Calculated properties

r²SCAN+rVV10 run on C₁₂H₃₀Cl₃CoN₆ in R3̄ finished: field gradient Vzz (N) = -4.67 ×10²¹ V/m², field gradient's asymmetry (N) = 0.54, quadrupole coupling size (N) = 2.31 MHz, highest NQR line (N) = 2.05 MHz, field gradient Vzz (Co) = -2.28 ×10²¹ V/m², field gradient's asymmetry (Co) = 0.00
r2SCAN meta-GGA run on GePd₂Pt₈ in C2/m finished: field gradient Vzz (Pd) = 1.97 ×10²¹ V/m², quadrupole coupling size (Pd) = 31.4 MHz, highest NQR line (Pd) = 9.34 MHz, field gradient Vzz (Ge) = -3.89 ×10²¹ V/m², field gradient's asymmetry (Ge) = 0.88
r²SCAN+rVV10 run on Ag₃S₂Se₂V in Cmm2 finished: field gradient Vzz (V) = 0.87 ×10²¹ V/m², field gradient's asymmetry (V) = 0.84, quadrupole coupling size (V) = 1.09 MHz, highest NQR line (V) = 0.216 MHz, field gradient Vzz (Se) = 2.59 ×10²¹ V/m², field gradient's asymmetry (Se) = 0.13
r2SCAN meta-GGA run on YbCdTiSbO7 in Imma finished: field gradient Vzz (Cd) = -14.1 ×10²¹ V/m², field gradient's asymmetry (Cd) = 0.43, field gradient Vzz (Ti) = -3.58 ×10²¹ V/m², field gradient's asymmetry (Ti) = 0.84, quadrupole coupling size (Ti) = 21.4 MHz, highest NQR line (Ti) = 4.24 MHz
r2SCAN meta-GGA run on AgAs₂O₆ in C2/c finished: field gradient Vzz (Ag) = 16.2 ×10²¹ V/m², field gradient's asymmetry (Ag) = 0.23, field gradient Vzz (As) = -15.1 ×10²¹ V/m², field gradient's asymmetry (As) = 0.46, quadrupole coupling size (As) = 114 MHz, highest NQR line (As) = 58.9 MHz
r²SCAN+U run on Eu3FeO6 in Cmc21 finished: field gradient Vzz (Fe) = -5.32 ×10²¹ V/m², field gradient's asymmetry (Fe) = 0.54
r2SCAN meta-GGA run on GaNiV₆ in Pm3̄ finished: field gradient Vzz (V) = 3.36 ×10²¹ V/m², field gradient's asymmetry (V) = 0.53, quadrupole coupling size (V) = 4.22 MHz, highest NQR line (V) = 0.877 MHz, field gradient Vzz (Ni) = 0.00 ×10²¹ V/m², field gradient Vzz (Ga) = 0.00 ×10²¹ V/m²
r2SCAN meta-GGA run on Cu₂MgRhSc₄ in R3̄m finished: field gradient Vzz (Mg) = -0.92 ×10²¹ V/m², field gradient's asymmetry (Mg) = 0.00, quadrupole coupling size (Mg) = 4.40 MHz, highest NQR line (Mg) = 1.32 MHz, field gradient Vzz (Rh) = 4.28 ×10²¹ V/m², field gradient's asymmetry (Rh) = 0.00
r²SCAN+rVV10 run on Cs8In2O7 in P21/c finished: field gradient Vzz (In) = 9.01 ×10²¹ V/m², field gradient's asymmetry (In) = 0.35, quadrupole coupling size (In) = 168 MHz, highest NQR line (In) = 27.8 MHz
r²SCAN+rVV10 run on AlPTe₄ in P4̄2c finished: field gradient Vzz (Al) = -1.01 ×10²¹ V/m², field gradient's asymmetry (Al) = 0.77, quadrupole coupling size (Al) = 3.57 MHz, highest NQR line (Al) = 0.979 MHz, field gradient Vzz (P) = -0.51 ×10²¹ V/m², field gradient's asymmetry (P) = 0.02
r2SCAN meta-GGA run on TiFeCo2Ir2Al2 in P-4m2 finished: field gradient Vzz (Co) = -0.22 ×10²¹ V/m², quadrupole coupling size (Co) = 2.25 MHz
r2SCAN meta-GGA run on Li2ThGeSe4 in P2/m finished: field gradient Vzz (Th) = -11.9 ×10²¹ V/m², field gradient's asymmetry (Th) = 0.81, quadrupole coupling size (Th) = 896 MHz, highest NQR line (Th) = 245 MHz, field gradient Vzz (Ge) = 1.69 ×10²¹ V/m², field gradient's asymmetry (Ge) = 0.11